{"formula": "WMoIrAg", "sg": "#51", "xc": "r²SCAN", "volume of the unit cell [Å³]": 122.8, "number of atoms in the cell": 8, "volume per atom [Å³]": 15.34}
{"formula": "YScAu2Ge2", "sg": "P3m1", "xc": "rev-vdW-DF2", "volume of the unit cell (Z = 1) [Å³]": 118.6}
{"formula": "sulphur dioxide", "sg": "#135", "xc": "rev-vdW-DF2", "volume of the unit cell (Z = 8) [Å³]": 336.0}
{"formula": "AgAuHg", "sg": "#40", "xc": "r2SCAN+rVV10", "volume of the unit cell [Å³]": 219.7, "number of formula units Z": 4, "volume per atom [Å³]": 18.31}
{"formula": "Sr2Pt2Au", "sg": "#64", "xc": "r²SCAN", "volume of the unit cell (Z = 4) [Å³]": 479.0, "volume per atom [Å³]": 23.95}
{"formula": "Rb2PdF3Cl", "sg": "Amm2", "xc": "r²SCAN", "volume of the unit cell [Å³]": 312.9, "number of formula units Z": 2, "volume per atom [Å³]": 22.35}
{"formula": "Zn3BeSi2O8", "sg": "#5", "xc": "r²SCAN", "volume of the unit cell (Z = 2) [Å³]": 292.6}
{"formula": "SbN2F5", "sg": "#71", "xc": "rVV10", "volume of the unit cell [Å³]": 269.5, "number of atoms in the cell": 16}
{"formula": "half-Heusler MnAuSb", "xc": "r²SCAN", "volume of the unit cell (12 atoms) [Å³]": 254.4}
{"formula": "TaSi2", "sg": "Cmcm", "xc": "HSE", "volume of the unit cell [Å³]": 178.4, "number of atoms in the cell": 12}
{"formula": "MgHfGeO5", "sg": "#36", "xc": "MACE-MPA-0 (machine-learned potential)", "volume of the unit cell (Z = 4) [Å³]": 394.2}
{"formula": "Ta2P5", "sg": "#62", "xc": "r²SCAN", "volume of the unit cell (28 atoms) [Å³]": 445.5}